First-principles data

| Crystal | Symmetry | Theory | in-plane electron effective mass m*ab [m_0] | Electron effective mass along the c axis [m_0] |
|---|---|---|---|---|
| AuCa₂P | R-3m, rhombohedral | r2SCAN+rVV10 | 0.28 | 0.19 |